With OFR2, we obtain for LaFeCN [P4/nmm] (at 10 GPa) a density of states within about 0.2 eV of the Fermi level of 0.379 states/eV per atom.
Calculations on YGaCO [R-3m] (-3% [1-100] uniaxial strain) with PBEsol yield a lowest optical phonon at the zone centre (negative if imaginary) of 86.74 cm⁻¹, a mean electronic relative permittivity of 8.308 and a long-wavelength refractive index (mean over directions) of 2.882.
Calculations on Th(SO4)(TeO3) [P2_1/c] with r2SCAN+rVV10 yield an energy of formation of -2.27 eV/atom.
Calculations on SrPd4Pt [Cmmm] with r2SCAN yield a states at the Fermi level per eV per atom of its element (Sr 4d) of 0.18, a states at the Fermi level per eV per atom of its element (Pd 4d) of 0.85 and a states at the Fermi level per eV per atom of its element (Pt 5d) of 0.89.
Calculations on Hg2Zn4SeTe5 [P3m1] with B3PW91 yield a calculated smallest direct gap of 0.986 eV.
Calculations on Ac3RhSe2 [Immm] with r2SCAN+rVV10 yield a states at Fermi level with spin-orbit coupling of 0.64 per eV per atom.
With r2SCAN, we obtain for K3Au5Pb [Imma] a states at Fermi level with spin-orbit coupling of 0.20 per eV per atom.
With PBEsol, we obtain for Cs6OSe2 [P-3m1] (at p = 1.5 GPa) (remark: doubtful) a hole mass (harmonic mean over directions) of 1.178 m_e.